Calculated properties

r2SCAN predicts that Rh6FeTi [P4/mmm, no. 123] (remark: metallic, and in good metals electrons carry most of the heat) has a ratio of bulk modulus to shear modulus of 1.90, a speed of sound (longitudinal) of 6.23 km/s, a v_t of 3.47 km/s, an average sound velocity of 3.86 km/s, a θ_D of 480 K and a lower limit of lattice thermal conductivity of 1.3 W/(m·K).